formula	symmetry	method	result
CuCd<sub>2</sub>GaTe<sub>4</sub>	I-4, no. 82	HSE06	volume of the conventional unit cell 500.3 Å³; number of atoms in the cell 16
ZnSnPAs	R3m, no. 160	GGA-PBEsol	volume of the conventional unit cell (hexagonal axes, Z = 3) 282.7 Å³
AgBi<sub>3</sub>	Imm2, no. 44	r2SCAN+rVV10	volume of the conventional unit cell 230.1 Å³; number of atoms in the cell 8
RbHg<sub>3</sub>Cl<sub>7</sub>	C2/m, no. 12	r2SCAN+rVV10	volume of the conventional unit cell 595.1 Å³; number of formula units Z 2
B2 TiCo	-	GGA-PBEsol	volume of the conventional unit cell 25.53 Å³; number of formula units Z 1
Na2PdF4	P4/mmm	r2SCAN+rVV10	volume of the conventional unit cell 94.08 Å³; number of atoms in the cell 7
In<sub>3</sub>BP<sub>2</sub>As<sub>2</sub>	Pm, no. 6	PET-OMat-S (machine-learned potential)	volume of the conventional unit cell (8 atoms) 189.8 Å³
Ti<sub>3</sub>TaGa<sub>2</sub>C<sub>2</sub>	P3m1, no. 156	GGA-PBEsol	volume of the conventional unit cell (8 atoms) 107.7 Å³